Simulation summary

Compound; Space group; Theory; Remark; Result
FeMnNi; I4mm; MACE-MPA-0 (machine-learned potential); -; "C44 117.0 GPa; ν_VRH 0.227; longitudinal acoustic velocity (polycrystalline average) 5.083 km/s; polycrystalline transverse sound velocity 3.021 km/s; Debye temperature (elastic) 442.4 K"
tetragonal Ag2InGaS4; I-4; r2SCAN; -; E_f -0.60 eV/atom
L12 Mn3Rh; -; r2SCAN; -; "plasma energy 3.83 eV; rms band velocity at the Fermi level 4.70 ×10⁵ m/s; λ × ρ0 16.8 ×10⁻¹⁶ Ω m²; current spin polarization -49 %"
tetragonal SnMoO4; I41md; N12; not the ground state; net spin moment 0.31 Bohr magnetons per atom
tetragonal Ti2FeAu; P4/mmm; r2SCAN; -; "reflectivity (450 nm) 48 %; reflectivity (550 nm) 49 %; reflectivity (633 nm) 49 %; reflectivity (650 nm) 50 %"
orthorhombic K2WO4(001) surface; Pnma; r²SCAN+rVV10; -; surface energy 0.38 J m⁻²
tetragonal WCo2Ru; P4/mmm; r2SCAN; -; net spin moment 0.00 Bohr magnetons per atom
hexagonal ScAgAl; P-6m2; r2SCAN; -; "nearest-neighbour Ag–Al distance 2.61 Å; nearest-neighbour Sc–Ag distance 3.06 Å"